GaAl$_{3}$N$_{4}$ (Pmn2$_{1}$), Mg at the Ga position ($\mathrm{Mg_{Ga}}$), in the growth limit that most favours this defect by r2SCAN with HSE06 band edges (remark: further charges may be stable) => formation energy in the 0 charge state with the Fermi level at the valence band maximum 2.04 eV, formation energy in the -1 charge state with the Fermi level at the valence band maximum 2.96 eV